Simulation summary

Q: What does SCAN give for Ti (Im-3m)?
A: The conventional cell volume is 33.95 Å³ and the number of atoms in the cell is 2.

Task: estimate the r²SCAN+D3(BJ) result for TaAs (No. 189).
Answer: unit cell volume 117.7 Å³ and number of formula units Z 3

Q: What does MACE-MPA-0 (machine-learned potential) give for K₂H₂Te (No. 15)?
A: The unit-cell volume (Z = 4) is 562.0 Å³.

Task: estimate the DFT (r2SCAN) result for CrTe (No. 194).
Answer: cell volume V 189.1 Å³, number of formula units Z 4 and volume per atom 23.64 Å³

Task: estimate the PET-OMat-S (machine-learned potential) result for Zn5HgS2Te4 (P3m1).
Answer: volume of the unit cell (Z = 1) 329.3 Å³

Q: What does MACE-MPA-0 (machine-learned potential) give for Mo₃W (No. 166)?
A: The cell volume V (hexagonal axes) is 189.1 Å³, the number of formula units Z is 3 and the volume per atom is 15.76 Å³.

Task: estimate the DFT (r2SCAN) result for MgTaRuIr (F-43m).
Answer: cell volume V 242.8 Å³ and number of atoms in the cell 16

Task: estimate the r²SCAN+rVV10 result for Sr5GeSb2 (Pnma).
Answer: unit cell volume 1136 Å³ and number of formula units Z 4

Task: estimate the hybrid DFT (HSE06) result for CuF3 (P6322).
Answer: volume of the unit cell 87.63 Å³ and number of atoms in the cell 8

Q: What does r²SCAN+rVV10 give for Ti₂Na₂TeO₈ (No. 58)?
A: The unit cell volume (26 atoms) is 331.0 Å³.

Q: What does HSE12 give for AlNb (No. 227)?
A: The unit cell volume (Z = 8) is 265.6 Å³ and the volume per atom is 16.60 Å³.

Q: What does PET-OMat-S (machine-learned potential) give for Ca₅SrTe₆ (No. 12)?
A: The cell volume V is 807.2 Å³, the number of atoms in the cell is 24 and the volume per atom is 33.63 Å³.

Q: What does DFT (r2SCAN) give for Cu₇Li₄S₇ (No. 156)?
A: The unit cell volume (Z = 1) is 273.2 Å³.

Task: estimate the PET-OMat-S (machine-learned potential) result for MgPd2Cd (Fm-3m).
Answer: unit cell volume 271.2 Å³, number of formula units Z 4 and volume per atom 16.95 Å³

Q: What does SevenNet-0 (machine-learned potential) give for Pt₂B (No. 194) (remark: doubtful: it relaxed to a cell whose proportions differ from the given one's by over 8%)?
A: The cell volume V (6 atoms) is 77.97 Å³.

Task: estimate the PET-OMat-S (machine-learned potential) result for Zn₅HgCd₂S₈ (No. 6).
Answer: unit cell volume 358.4 Å³ and number of formula units Z 1

Q: What does DFT (LDA) give for ZrBi₂CaO₆ (No. 146)?
A: The volume of the conventional unit cell (hexagonal axes) is 435.3 Å³, the number of formula units Z is 3 and the volume per atom is 14.51 Å³.

Task: estimate the DFT (r2SCAN) result for PdScP (No. 62).
Answer: unit cell volume (12 atoms) 189.2 Å³

Q: What does SevenNet-0 (machine-learned potential) give for AgLiGeO₃ (No. 19)?
A: The unit cell volume (Z = 4) is 312.5 Å³.

Q: What does EAM (force field) give for CuCoPtTi (No. 11)?
A: The unit cell volume is 107.7 Å³ and the number of atoms in the cell is 8.

Task: estimate the DFT (r2SCAN) result for Ba3ReN3 (P63/m).
Answer: conventional cell volume 333.6 Å³ and number of formula units Z 2

Q: What does PET-MAD-S 1.6 (machine-learned potential) give for RbGaPH (P3m1)?
A: The unit-cell volume (4 atoms) is 84.52 Å³ and the volume per atom is 21.13 Å³.

Task: estimate the rev-vdW-DF2 result for HfSeI (No. 131).
Answer: unit-cell volume (12 atoms) 325.0 Å³

Task: estimate the DFT (r2SCAN) result for Sn₂Co₄CaGe₄ (No. 121).
Answer: volume of the unit cell (22 atoms) 358.2 Å³